First-principles data

Within r²SCAN, SrCu₄In₂ in I4/mcm, #140 is found to have a mean Bader charge (Sr) of 1.35 e, a mean Bader charge (Cu) of -0.33 e and a mean Bader charge (In) of -0.02 e.
C₁₈H₁₀F₄ in P1̄, #2 was studied in r2SCAN+rVV10, where its mean Bader charge (C) equals 0.11 e, its mean Bader charge (H) equals 0.08 e and its mean Bader charge (F) equals -0.70 e.